DFT results

[DFT-PBEsol] Ti6N in P-31m, trigonal (remark: doubtful): resistivity from phonons at 300 K (in the basal plane) = 156.1 μΩ cm, resistivity from phonons at 300 K (along c) = 77.45 μΩ cm, electron-phonon coupling constant λ = 0.672, electrons' mean free path at 300 K = 2.079 nm
[DFT-PBEsol] RhCu2 in I4/mmm: resistivity from phonons at 300 K (in the basal plane) = 9.070 μΩ cm, resistivity from phonons at 300 K (along c) = 16.20 μΩ cm, electron-phonon coupling constant λ = 0.250, electrons' mean free path at 300 K = 7.597 nm
[DFT-r2SCAN] MoTaAlC in P-6m2, hexagonal: resistivity from phonons at 300 K (in the basal plane) = 17.69 μΩ cm, resistivity from phonons at 300 K (along c) = 81.05 μΩ cm, electron-phonon coupling constant λ = 0.391, electrons' mean free path at 300 K = 7.139 nm
[DFT-r2SCAN] Sr2ZnGa3Al4 in P-4m2, tetragonal, cell parameters taken from La2ZnGa3Al4: resistivity from phonons at 300 K (in the basal plane) = 18.21 μΩ cm, resistivity from phonons at 300 K (along c) = 104.1 μΩ cm, electron-phonon coupling constant λ = 0.352, electrons' mean free path at 300 K = 10.48 nm
[DFT-r2SCAN] Ag3Cu in I4/mmm, tetragonal, cell parameters taken from Pd3Cu: resistivity from phonons at 300 K (in the basal plane) = 1.503 μΩ cm, resistivity from phonons at 300 K (along c) = 1.443 μΩ cm, electron-phonon coupling constant λ = 0.113, electrons' mean free path at 300 K = 54.87 nm